## TmMoO4F (P21/c)
DFT-HSE06 results
remark: 4f levels left out
calculated VBM–CBM gap: 5.38 eV

## BiIn3S6 (P21/m)
DFT-HSE06 results
calculated VBM–CBM gap: 2.34 eV

## bismuth vanadium oxide (Bi4V2O11) (Cm)
DFT-HSE06 results
calculated VBM–CBM gap: 3.69 eV

## TaTiSi (P4/nbm), 2 + 2 superlattice
PBEsol+DMFT results
calculated VBM–CBM gap: 0.00 eV